Calculated properties

crystal  space group  functional  cell volume V [Å³]  number of formula units Z  volume per atom [Å³]
GaAl₄N₃As₂  P1  MS-PBEl  147.7  1  14.77